Computed values

Formula, Symmetry, Theory, Result
cubic InNbV4, "F-43m, no. 216", DFT-r2SCAN, energy above hull 126 meV/atom; cohesive energy 4.56 eV/atom; states at Fermi level 1.15 per eV per atom; unenhanced Sommerfeld coefficient 16.26 mJ/(mol K²); density 7.41 g/cm³
rhombohedral AsNiO2, "R-3m, no. 166", r2SCAN+U, energy above hull 308 meV/atom; states at Fermi level 0.21 per eV per atom; unenhanced Sommerfeld coefficient 2.00 mJ/(mol K²); density 6.01 g/cm³